DFT results

According to r2SCAN+rVV10, Cs2Ag2MgBr6 (cesium silver magnesium bromide) (R-3m) has an electrons per atom (filled shells, Cs 5p) of 6.0, a band centre from the valence band top (filled shells, Cs 5p) of -7.20 eV, an electrons per atom (filled shells, Ag 4d) of 9.9, a band centre from the valence band top (filled shells, Ag 4d) of -2.50 eV, an electrons per atom (filled shells, Br 4p) of 5.7 and a band centre from the valence band top (filled shells, Br 4p) of -1.74 eV.
According to r2SCAN, Ba2BiAlO6 (barium bismuth aluminum oxide) (R-3m) has an electrons per atom (filled shells, Al 3p) of 0.6, a band centre from the valence band top (filled shells, Al 3p) of -3.46 eV, an electrons per atom (filled shells, O 2p) of 5.2 and a band centre from the valence band top (filled shells, O 2p) of -1.90 eV.
At the r2SCAN level, MgIrGa4 (C2/m) shows an electrons per atom (filled shells, Ir 5d) of 8.1, a band centre from the Fermi level (filled shells, Ir 5d) of -3.33 eV, an electrons per atom (filled shells, Ga 4s) of 1.1, a band centre from the Fermi level (filled shells, Ga 4s) of -6.85 eV, an electrons per atom (filled shells, Ga 4p) of 2.2 and a band centre from the Fermi level (filled shells, Ga 4p) of -4.15 eV.
At the r2SCAN level, LaPt3B (Imma) shows an electrons per atom (filled shells, B 2p) of 2.6 and a band centre from the Fermi level (filled shells, B 2p) of -4.92 eV.
According to r2SCAN, NbAs (niobium arsenide) (Pnma) has an electrons per atom (filled shells, Nb 4d) of 4.3, a band centre from the Fermi level (filled shells, Nb 4d) of -2.59 eV, an electrons per atom (filled shells, As 4s) of 1.5, a band centre from the Fermi level (filled shells, As 4s) of -11.53 eV, an electrons per atom (filled shells, As 4p) of 3.6 and a band centre from the Fermi level (filled shells, As 4p) of -3.67 eV.
At the r2SCAN+rVV10 level, C18H15ClN2 (P-1) shows an electrons per atom (filled shells, C 2p) of 2.8, a band centre from the valence band top (filled shells, C 2p) of -4.83 eV, an electrons per atom (filled shells, H 1s) of 0.7, a band centre from the valence band top (filled shells, H 1s) of -5.47 eV, an electrons per atom (filled shells, N 2p) of 3.5 and a band centre from the valence band top (filled shells, N 2p) of -3.55 eV.
At the r2SCAN+rVV10 level, Ag2S3 (silver sulfide) (Fdd2) shows an electrons per atom (filled shells, Ag 4d) of 9.8, a band centre from the valence band top (filled shells, Ag 4d) of -4.35 eV, an electrons per atom (filled shells, S 3p) of 4.3 and a band centre from the valence band top (filled shells, S 3p) of -4.44 eV.
At the r2SCAN+U+rVV10 level, RbCrVI6 (rubidium chromium vanadium iodide) (P312) shows an electrons per atom (filled shells, Rb 4p) of 6.0, a band centre from the valence band top (filled shells, Rb 4p) of -10.85 eV, an electrons per atom (filled shells, Cr 3d) of 4.7, a band centre from the valence band top (filled shells, Cr 3d) of -2.84 eV, an electrons per atom (filled shells, V 3d) of 3.7 and a band centre from the valence band top (filled shells, V 3d) of -0.81 eV.